Formula, Space group, Functional, Remark, Heat of formation [eV/atom]
NiCu3Ag2 intermetallic, P-3m1, rev-vdW-DF2, doubtful: it includes the strain energy of another functional's geometry, 0.13